Calculated properties

Calculations on the (100) facet of Si7C (space group I-42m) (12.9-Å-thick slab) with HISS yield a calculated energy gap of 0.60 eV.